Calculated properties

β-Zr2N2S / r2SCAN+rVV10 / unit cell volume: 144.8 Å³ / number of formula units Z: 2 / volume per atom: 14.48 Å³
Fe2P-type Pt2Ge / vdW-DF2 / unit cell volume: 162.0 Å³ / number of atoms in the cell: 9
InAlP2 (I-42d, #122) / GFN1-xTB (tight binding) / unit cell volume: 379.9 Å³ / number of formula units Z: 4
Y3BiTe2 (Immm) / r2SCAN+rVV10 / unit cell volume (12 atoms): 355.9 Å³ / volume per atom: 29.66 Å³
PPbF7 (P-1, #2) / LDA / unit cell volume (Z = 2): 208.0 Å³ / volume per atom: 11.56 Å³
LiMnGaF6 (P42nm, #102) / r2SCAN+U / unit cell volume: 204.1 Å³ / number of formula units Z: 2
Al3BNP3 (Amm2, #38) / MACE-MPA-0 (machine-learned potential) / unit cell volume (Z = 2): 247.3 Å³ / volume per atom: 15.46 Å³
MnFeB8 (P2/m, #10) / PBE / unit cell volume: 72.16 Å³ / number of atoms in the cell: 10
Hf3NiO (Cmcm, #63) / BEEF-vdW / unit cell volume: 314.0 Å³ / number of formula units Z: 4 / volume per atom: 15.70 Å³
Tl2InBr5 (I4mm, #107) / r2SCAN+rVV10 / unit cell volume: 586.2 Å³ / number of formula units Z: 2
Zn5HgS6 (P1, #1) / rVV10 / unit cell volume (Z = 1): 233.6 Å³ / volume per atom: 19.47 Å³
YZr2N3 (P-3m1, #164) / PET-OMat-S (machine-learned potential) / unit cell volume: 77.02 Å³ / number of formula units Z: 1 / volume per atom: 12.84 Å³
YInS2 (R-3m, #166) / r²SCAN / unit cell volume (hexagonal axes, Z = 3): 309.0 Å³ / volume per atom: 25.75 Å³
FeTi2O5 (P1, #1) / r2SCAN+U / unit cell volume (16 atoms): 172.3 Å³ / volume per atom: 10.77 Å³
K2NaZnF6 (Fm-3m, #225) / HSE06 / unit cell volume (40 atoms): 584.5 Å³
Mg3As2 (C2/m) / LDA / unit cell volume (10 atoms): 203.2 Å³
Cs2CuNbSe4 (Fddd) / PET-OMAD-S (machine-learned potential) / unit cell volume: 2076 Å³ / number of formula units Z: 8
ZrMoIr2Si2 (Pmc21, #26) / r²SCAN / unit cell volume: 180.6 Å³ / number of atoms in the cell: 12 / volume per atom: 15.05 Å³
HFeO2 (P-1, #2) / PBE / unit cell volume (8 atoms): 71.24 Å³
U3Si (I4/mcm, #140) / PBEsol / unit cell volume (16 atoms): 294.1 Å³
PtSbTe (P213, #198) / PBEsol / unit cell volume: 280.1 Å³ / number of formula units Z: 4 / volume per atom: 23.34 Å³
Hg2SeS (P-4m2, #115) / Stillinger-Weber (force field) / unit cell volume (4 atoms): 106.3 Å³ / volume per atom: 26.58 Å³
InAlSe3 (Cm, #8) / r2SCAN+rVV10 / unit cell volume: 268.4 Å³ / number of formula units Z: 2
L21 Co2MnGe / SevenNet-l3i5 (machine-learned potential) / unit cell volume (16 atoms): 188.6 Å³
ScZnSn (Cmcm, #63) / PBEsol / unit cell volume: 231.3 Å³ / number of atoms in the cell: 12
YAgS2 (P-421m) / PET-OMat-S (machine-learned potential) / unit cell volume: 176.1 Å³ / number of formula units Z: 2
Na2GeO3 (Cmc21, #36) / LDA / unit cell volume: 315.3 Å³ / number of formula units Z: 4
NaLuTi2O6 (Pmn21, #31) / r²SCAN / unit cell volume (20 atoms): 215.4 Å³
TiRhCu (C2/c, #15) / r2SCAN+D3(BJ)-ATM / unit cell volume: 164.6 Å³ / number of formula units Z: 4
NiAs-type TiTe (P63/mmc) / PET-OMat-S (machine-learned potential) / unit cell volume (4 atoms): 85.68 Å³
alpha-NbO2 (I41/a, #88) / r²SCAN / unit cell volume: 1129 Å³ / number of atoms in the cell: 96 / volume per atom: 11.76 Å³
Cs4Cu3Ag (Pmm2, #25) / HISS / unit cell volume: 348.7 Å³ / number of atoms in the cell: 8